GGA-PBEsol gives the neutral O vacancy (site 4 of 4) in Mn3TeO8 [P2] (24-site supercell) a density of states within about 0.4 eV of the Fermi energy of 0.294 states/eV per atom, a spin polarisation of the electronic states near the Fermi level of 24.87 %, a total spin moment ms of the cell of 20 μ_B and a maximum local spin moment of 3.278 μ_B.
v2-sregTM gives Y3NiSn5 [P31m] a density of states within about 0.4 eV of the Fermi energy of 0.601 states/eV per atom.
HSE06 hybrid DFT gives YRu2Si2 [Fmmm] a density of states within about 0.4 eV of the Fermi energy of 0.345 states/eV per atom.
WC gives Rh5Pb [P2/m] a density of states within about 0.4 eV of the Fermi energy of 1.313 states/eV per atom.
GGA-PBEsol gives Ti substituting for W in delta-WN [P-6m2] (1 in 18) a density of states within about 0.4 eV of the Fermi energy of 0.481 states/eV per atom.
HSE06 hybrid DFT predicts that a neutral Ag-on-Mg antisite in MgAg5Zn [P4/mmm] (28-atom cell) has a density of states within about 0.4 eV of the Fermi energy of 0.265 states/eV per atom.
GGA-PBEsol gives Cu-site Sn in CaCuO2 [P4/mmm] (with 12.5% tin) a density of states within about 0.4 eV of the Fermi energy of 0.119 states/eV per atom.
GGA-PBEsol gives Mn4Co3Ni [Fmm2] a density of states within about 0.4 eV of the Fermi energy of 1.256 states/eV per atom and an excess enthalpy over a mechanical mixture of Pmma MnCo and Pmma MnNi of 9.494 meV atom⁻¹.
r2SCAN meta-GGA gives C-site Cl in rhombohedral nickel carbide (1 out of 8) (remark: doubtful: the average over energy may be far from the value at the Fermi level itself, and can even change the other way) a density of states within about 0.4 eV of the Fermi energy of 0.595 states/eV per atom.
TPSS predicts that WSn2PtS8 [P2/m] has a density of states within about 0.4 eV of the Fermi energy of 0.235 states/eV per atom.
r2SCAN meta-GGA gives Rh-site Au in YRhPdIn [F-43m] (1 out of 8) a density of states within about 0.4 eV of the Fermi energy of 0.577 states/eV per atom.
HSE06 hybrid DFT gives Ti8Co7Ir [I4/mmm] (at 12 GPa) a density of states within about 0.4 eV of the Fermi energy of 0.399 states/eV per atom, a spin polarisation of the electronic states near the Fermi level of 60.54 % and a maximum local spin moment of 1.705 μ_B.